First-principles data

Na₂PaI₈ [No. 12] by r2SCAN+rVV10 => unit cell volume (22 atoms) 976.6 Å³
CaLaIrSn [Pnma] by r²SCAN => unit cell volume 453.4 Å³, number of formula units Z 4, volume per atom 28.34 Å³